DFT results

DFT (r2SCAN) predicts that SrZn [R-3m, No. 166] has a conventional cell volume (hexagonal axes, 12 atoms) of 413.8 Å³.
DFT (r2SCAN) gives Ca2PtRhO6 [P21/m, No. 11] a unit cell volume (Z = 2) of 225.2 Å³ and a volume per atom of 11.26 Å³.